[LDA] Pb3BeS4 (P-43m): average volume per atom = 27.2 Å³/atom
[r2SCAN+rVV10 with HSE06 band edges] Al2TiO5(011) covered by Li(100) (remark: this method failed a lab check: a barrier's change between two metals on one substrate): electron injection barrier = 0.387 eV, hole injection barrier = 4.34 eV
[HSE06] Sn2BO3Br (P321), on the lattice of Pb2BO3Br: theoretical lowest direct bandgap = 3.712 eV
[HSE06 with spin–orbit coupling] RhSeF (P3m1), hole transport: thermoelectric power (TEP) at 600 K with doping of 1e+18 per cubic centimetre = 575 μV/K, thermoelectric power (TEP) at 600 K with doping of 1e+19 per cubic centimetre = 378 μV/K, thermoelectric power (TEP) at 600 K with doping of 1e+20 per cubic centimetre = 191 μV/K, thermoelectric power (TEP) at 600 K with doping of 1e+21 per cubic centimetre = 65 μV/K
[r2SCAN+rVV10 with HSE06 band edges] AlK3As2 (P-1), native K interstitial: unpaired electron count at charge +1 = 0.00, unpaired electron count at charge 0 = 1
[r2SCAN] Co7La4Ge6 (Im-3m): theoretical VBM–CBM gap = 0.00 eV
[r2SCAN] Zn3Al (P4/mmm): optical absorption per unit volume of a small spherical particle in water between 400 and 700 nm = 6.2 μm²/μm³, optical absorption per unit volume of a small spherical particle in water between 700 and 1350 nm = 0.48 μm²/μm³
[r2SCAN+rVV10] Ra3Sb4 (101) surface (Fdd2): surface energy γ = 0.49 J/m²
[r2SCAN] RuCo2Ag (P3m1), (11-20) surface, 3.9 Å film: surface energy γ = 1.92 J/m²
[r2SCAN] AlInZn2Sr (I4mm): number of 3p electrons per aluminum atom in filled states = 3.1, occupied Al 3p band center relative to the Fermi level = -2.36 eV
[r2SCAN] Pt4Tm3 (R-3): imaginary part of the dielectric constant due to interband transitions at 0.5 eV = 76, imaginary part of the dielectric constant due to interband transitions at 0.75 eV = 51, imaginary part of the dielectric constant due to interband transitions at 1 eV = 48, imaginary part of the dielectric constant due to interband transitions at 1.25 eV = 36, imaginary part of the dielectric constant due to interband transitions at 1.5 eV = 29, imaginary part of the dielectric constant due to interband transitions at 2 eV = 19
[r2SCAN] Y3Zr3Rh9Si2 (P-62m): optical absorption per unit volume of a small spherical particle in water between 400 and 700 nm = 14 μm²/μm³, optical absorption per unit volume of a small spherical particle in water between 700 and 1350 nm = 4.9 μm²/μm³